Simulation summary

r2SCAN gives rhombohedral La-Pt-In compound LaPt2In (R-3m) an abs(CQ) for In of 353 MHz and a highest NQR transition frequency for In of 58.8 MHz.